Computed values

[GGA-PBEsol] GaInZn2Ag4 (Cmmm, No. 65): conventional cell volume (16 atoms) = 265.2 Å³, volume per atom = 16.57 Å³
[rVV10] TiZrHfS6 (P312, No. 149): conventional cell volume = 196.3 Å³, number of atoms in the cell = 9
[vdW-DF3-opt2] BP (Fm-3m, No. 225): conventional cell volume (8 atoms) = 81.25 Å³, volume per atom = 10.16 Å³
[HSE12s] Cu4YMg (F-43m, No. 216): conventional cell volume = 387.3 Å³, number of atoms in the cell = 24, volume per atom = 16.14 Å³
[MACE-MPA-0 (machine-learned potential)] Cd2SrBaAs4O14 (P1, No. 1): conventional cell volume = 329.7 Å³, number of atoms in the cell = 22
[vdW-DF-cx] RhTiSi (Pnma, No. 62): conventional cell volume = 170.8 Å³, number of atoms in the cell = 12
[r2SCAN+U] CoNaO2 (I-42d, No. 122): conventional cell volume (16 atoms) = 199.5 Å³, volume per atom = 12.47 Å³
[r2SCAN+D3(BJ)-ATM] Na3H2F (I4/mmm, No. 139): conventional cell volume = 153.4 Å³, number of atoms in the cell = 12, volume per atom = 12.78 Å³
[GGA-PBEsol] VGeSi (F222, No. 22): conventional cell volume (Z = 8) = 320.4 Å³, volume per atom = 13.35 Å³
[r2SCAN+rVV10] ScHfZnIn (P4mm): conventional cell volume = 78.65 Å³, number of formula units Z = 1
[r²SCAN] NbZr2HfN4 (P3m1, No. 156): conventional cell volume (Z = 1) = 92.55 Å³, volume per atom = 11.57 Å³
[MACE-MPA-0 (machine-learned potential)] ScAsO4 (I41/a, No. 88): conventional cell volume (24 atoms) = 259.5 Å³, volume per atom = 10.81 Å³
[r2SCAN+D3(BJ)] ScGa2 (P21/m): conventional cell volume (Z = 2) = 107.5 Å³
[HSE06] PtS (R3m): conventional cell volume (hexagonal axes, Z = 9) = 300.7 Å³, volume per atom = 16.70 Å³
[r²SCAN] Mg2ZnO3 (Cmcm): conventional cell volume (24 atoms) = 225.8 Å³
[PET-OMat-S (machine-learned potential)] MgCdHF3 (Cmcm): conventional cell volume = 314.2 Å³, number of formula units Z = 4, volume per atom = 13.09 Å³
[r²SCAN] La3Cu4Ag2 (C2/m): conventional cell volume (18 atoms) = 397.8 Å³
[r2SCAN+rVV10] SnNa2Se3 (P21/c, No. 14): conventional cell volume = 654.2 Å³, number of atoms in the cell = 24
[BLYP+D3(BJ)] Mg5S2SeTe2 (Cm, No. 8): conventional cell volume = 532.5 Å³, number of atoms in the cell = 20
[LDA] Mg2GeZnO4 (P4/mmm): conventional cell volume = 82.63 Å³, number of atoms in the cell = 8, volume per atom = 10.33 Å³
[GGA-PBEsol] AlIn5N6 (P31m, No. 157): conventional cell volume = 174.2 Å³, number of atoms in the cell = 12
[r²SCAN] Al2Ga3TlSb6 (P3m1, No. 156): conventional cell volume (Z = 1) = 364.3 Å³
[r2SCAN+D3(BJ)] SrZnSi (P63/mmc): conventional cell volume (6 atoms) = 140.2 Å³, volume per atom = 23.37 Å³
[GGA-PBEsol] GaZnHfSc (P4mm, No. 99): conventional cell volume = 70.53 Å³, number of formula units Z = 1
[r2SCAN+rVV10] BiAlBa2As (P21/m, No. 11): conventional cell volume (Z = 2) = 362.2 Å³
[rev-vdW-DF2] W3TaSe8 (Pmm2, No. 25): conventional cell volume (12 atoms) = 250.7 Å³
[r²SCAN] Mo3CsS3 (P63/m, No. 176): conventional cell volume = 339.8 Å³, number of atoms in the cell = 14
[r²SCAN] antiperovskite TlSm3C: conventional cell volume (Z = 1) = 128.3 Å³
[r2SCAN+rVV10] beta-V2O5: conventional cell volume = 156.0 Å³, number of formula units Z = 2, volume per atom = 11.14 Å³
[GGA-PBEsol] Ca3Te2Se (Immm): conventional cell volume = 350.0 Å³, number of formula units Z = 2
[r²SCAN] SiNH (Pmn21, No. 31): conventional cell volume (Z = 2) = 68.76 Å³, volume per atom = 11.46 Å³
[revPBE] LiMnPO4 (P-421m) (remark: not the ground state): conventional cell volume = 188.9 Å³, number of atoms in the cell = 14